When NaCuC2 (#123) is calculated with MACE-MPA-0 (machine-learned potential) (remark: without LO-TO splitting), the highest-frequency Γ mode without LO–TO splitting is 1886 cm-1.